- Sr3MnN4 in P1: DFT (r2SCAN) energy above the hull (EAH) 84 meV atom⁻¹, E$_{coh}$ 4.26 eV per atom, Fermi-level density of states 0.25 per eV per atom, γ$_{band}$ 4.64 mJ/(mol K²), mass density 4.70 g/cm^3
- MgHfO3 in R3c: DFT (r2SCAN) isochoric heat capacity C$_{V}$ at T = 50 K 11.0 J/(mol K), isochoric heat capacity C$_{V}$ at T = 100 K 33.0 J/(mol K), isochoric heat capacity C$_{V}$ at T = 200 K 73.5 J/(mol K), isochoric heat capacity C$_{V}$ at T = 298 K 94.5 J/(mol K), isochoric heat capacity C$_{V}$ at T = 600 K 115.5 J/(mol K), isochoric heat capacity C$_{V}$ at T = 1000 K 121.5 J/(mol K)